Computed values

According to HSE06, the (210) face of Ba2As2S5 (Pca21) (terminated by Ba (out of Ba4S2), with S, S (out of AsS3), a half layer of S, AsS2 (out of AsS3), AsS2, Ba3S2 (out of Ba4S2) and As beneath, from the bulk band edges) has a surface IP of 4.99 eV.

At the HSE06 level, Ti3TeO8 (P2/c) shows a volume per atom of 11.2 Å³/atom.

At the MACE-MPA-0 (machine-learned potential) level, HfFeRhIn (F-43m) shows an E_form of -0.42 eV per atom.

According to PET-OMat-S (machine-learned potential), Lu3MnFeSb3O14 (R-3m) (remark: not the ground state) has a lowest ω_opt(Γ) (< 0 if imaginary) of 42.92 cm-1.

At the r2SCAN+U+rVV10 shifted to the HSE06 gap level, FePdBr6 (C2/m) shows a refractive index n (λ → ∞) of 3.06, a high-frequency dielectric constant of 9.36, a refractive index at 589 nm of 3.31, a long-wavelength birefringence of 0.988, a birefringence at 589 nm of 0.721 and a lowest photon energy with direct absorption coefficient α_dir ≥ 1 μm⁻¹ of 1.22 eV.

At the DD-PBE0 level, MgZn3S2Se2 (Amm2) shows a computed direct gap E_g,dir of 3.078 eV.

According to r²SCAN, YScAgGa (F-43m) has a distance between the nearest scandium and silver atoms of 3.03 Å, a distance between the nearest yttrium and silver atoms of 3.03 Å and a distance between the nearest yttrium and gallium atoms of 3.03 Å.

At the r²SCAN level, MoFe4Rh (F-43m) shows a Mo 4d contribution to N(E_F) in states per eV per Mo atom of 1.14, a Fe 3d contribution to N(E_F) in states per eV per Fe atom of 0.63 and a Rh 4d contribution to N(E_F) in states per eV per Rh atom of 0.71.

In experiments on unstrained LaPO4 (P21/c), the band gap is 8.7 eV. At the DD-RSH-CAM level, LaPO4 (I41/a) (on the lattice of LaAsO4) shows a computed direct gap E_g,dir of 8.518 eV.

At the r2SCAN+rVV10 level, Sr4SnAt4 (C2/m) shows a distance to the convex hull of 0.0 meV atom⁻¹, a D_calc of 5.48 g/cc and a DFT+SOC formation energy of -1.287 eV per atom.

At the PBEsol+DMFT level, TaMoCN (P-3m1) shows a computed E_gap of 0.00 eV.

At the HSE06 level, an Ag-on-Ga antisite defect in Ag2GaAlSe4 (I-4) (remark: further charges may be stable) shows an ε(0/-1) − E_v of 0.56 eV, an E_c − ε(0/-1) of 1.32 eV, an ε(-1/-2) − E_v of 1.08 eV and an E_c − ε(-1/-2) of 0.80 eV.

According to r²SCAN, SrRhPt2Ga4 (R-3m) has a CIELAB lightness L* of 78, an a* value of 0.00, a b* (CIELAB color) of 11 and a C*_ab of 11.

According to r²SCAN, CaAu2S2 (I41/amd) has a Fröhlich α (holes) of 1.49, a polaronic binding energy of a hole of 33 meV, a hole polaron effective mass of 0.78 m_e and a mean longitudinal optical phonon energy of 22 meV.

According to r2SCAN+rVV10 shifted to the HSE06 gap, CaGaSb (Pnma) has a computed absorption threshold measured from the band-gap energy of 0.39 eV, a lowest photon energy with direct absorption coefficient α_dir ≥ 10 μm⁻¹ of 1.45 eV, an α_direct at λ = 589 nm of 37 per μm and an ideal solar conversion efficiency of a 0.5 micron thick PV cell without phonon-assisted absorption of 8.5 %.

At the r2SCAN+U level, CaLa2FeO6 (P-1) shows a mean local plus induced spin moment per Fe atom of 2 μB.